DFT results

V6CrRh [Cmmm] was studied in r2SCAN meta-GGA, where its energy above the hull (EAH) equals 23 meV per atom, its atomization energy per atom equals 4.80 eV/atom, its D(E<sub>F</sub>) equals 0.70 per eV per atom, its unenhanced Sommerfeld coefficient γ equals 13.12 mJ/(mol K²) and its theoretical density equals 7.38 g/cm³.

Within PBEsol+DMFT, intermetallic Y<sub>3</sub>Co<sub>2</sub>Ni [P4/mmm] is found to have a coefficient of the T-linear term in the electronic heat capacity of 29.082 mJ/(mol K²).

Within r2SCAN meta-GGA, Zr<sub>3</sub>InN (zirconium indium nitride) [C2/m] is found to have an energy above the hull (EAH) of 66 meV per atom, an atomization energy per atom of 5.85 eV/atom, a D(E<sub>F</sub>) of 0.38 per eV per atom, an unenhanced Sommerfeld coefficient γ of 4.50 mJ/(mol K²) and a theoretical density of 7.16 g/cm³.

Within r2SCAN meta-GGA, intermetallic Mg<sub>3</sub>Pt<sub>12</sub>Al [P4/mmm] is found to have an energy above the hull (EAH) of 4 meV per atom, an atomization energy per atom of 5.45 eV/atom, a D(E<sub>F</sub>) of 0.82 per eV per atom, an unenhanced Sommerfeld coefficient γ of 30.9 mJ/(mol K²), a theoretical density of 16.84 g/cm³ and a DFT+SOC formation energy of -0.619 eV/atom.

Within r²SCAN, harmonic, at constant volume, Rb<sub>2</sub>UWSb<sub>2</sub>O<sub>12</sub> [C2/m] (element: Rb) is found to have a harmonic heat capacity C<sub>V</sub> at 298 K (r2SCAN) of 349 J/(mol K).

Within r²SCAN+rVV10, melt-quenched amorphous Si<sub>0.822</sub>N<sub>0.178</sub>:H (27 at.% H, mass density 1.966 g cm⁻³) (remark: a learned potential made the glass) is found to have a phonon entropy at room temperature of 1.83 k_B per atom and a ZPE of 112 meV per atom.

intermetallic Zr<sub>5</sub>Rh<sub>6</sub>Zn [Immm] was studied in r2SCAN meta-GGA, where its energy above the hull (EAH) equals 76 meV per atom, its atomization energy per atom equals 6.00 eV/atom, its D(E<sub>F</sub>) equals 0.71 per eV per atom, its unenhanced Sommerfeld coefficient γ equals 20.0 mJ/(mol K²) and its theoretical density equals 9.28 g/cm³.

Cu<sub>2</sub>SbSe<sub>3</sub> [C2/m] was studied in r²SCAN+rVV10, where its energy above the hull (EAH) equals 91 meV per atom, its atomization energy per atom equals 3.33 eV/atom, its D(E<sub>F</sub>) equals 0.55 per eV per atom, its unenhanced Sommerfeld coefficient γ equals 7.74 mJ/(mol K²), its theoretical density equals 5.86 g/cm³ and its DFT+SOC formation energy equals -0.133 eV/atom.